crystal  symmetry  method  remark  mean altermagnetic spin-splitting energy calculated with the HSE06 hybrid functional [eV]
CuPdF4 (copper palladium fluoride)  Cc  a study of an altermagnet's splitting in HSE06 (with r2SCAN's k-mesh correction)  from a coarse k-mesh  0.072
MgMnO3 (magnesium manganese oxide)  R3c  a test of r2SCAN+U's magnetic order (no splitting calculated)  -  0.000
Cl5Cr2Cs2F  C2  a study of an altermagnet's splitting in HSE06 (with r2SCAN+U+rVV10's k-mesh correction)  -  0.062
RbRuO4  Pnma  hybrid DFT (HSE06)  -  0.000
NaV2F7 (sodium vanadium fluoride)  Imma  a test of r2SCAN+U+rVV10's magnetic order (no splitting calculated)  -  0.000
Ag2FeSiS4  Pc  a test of r2SCAN's magnetic order (no splitting calculated)  -  0.000
NaCuFe2Se3S  P1  a test of r2SCAN's magnetic order (no splitting calculated)  -  0.000
Cl2Cu2O4PdSr2  I4/mmm  a study of an altermagnet's splitting in HSE06 (with r2SCAN+rVV10's k-mesh correction)  from a coarse k-mesh  0.041